| Compound | Symmetry | Theory | Result |
|---|---|---|---|
| NbTaN2 | P-6 | DFT (PBEsol) | conventional cell volume 135.0 Å³; number of formula units Z 3 |
| CaPd2AuGe | P4/nmm | r2SCAN meta-GGA | cell volume 191.7 Å³; number of atoms in the cell 10; volume per atom 19.17 Å³ |
| Cu2InAlSe3S | P1 | r2SCAN meta-GGA | unit cell volume 177.4 Å³; number of formula units Z 1; volume per atom 22.17 Å³ |
| AlZn7 | Fm-3m | DFT (PBEsol) | unit cell volume 462.5 Å³; number of atoms in the cell 32 |
| Zn5Ta3Ba | P-3m1 | r2SCAN meta-GGA | cell volume 1495 Å³; number of atoms in the cell 72 |
| Ga5NAs4 | I-4 | HISS | volume of the unit cell (20 atoms) 390.8 Å³ |
| ErCo2BP | Cmcm | DFT (PBE) | volume of the conventional unit cell 257.2 Å³; number of atoms in the cell 20 |
| GaAgSeTe | P3m1 | PET-OMat-S (machine-learned potential) | unit cell volume (4 atoms) 93.48 Å³ |
| PtIrSr2N2 | Pmmm | DFT (PBEsol) | unit cell volume 109.2 Å³; number of atoms in the cell 6 |
| GeIn2S2Te2 | R3m | rVV10 | unit cell volume (hexagonal axes, Z = 3) 567.7 Å³ |
| BaFCl | F-43m | DFT-LDA | conventional cell volume 303.5 Å³; number of atoms in the cell 12 |
| ordered Ge0.25Si0.75 | R3m | MACE-MPA-0 (machine-learned potential) | unit cell volume (hexagonal axes) 253.0 Å³; number of atoms in the cell 12 |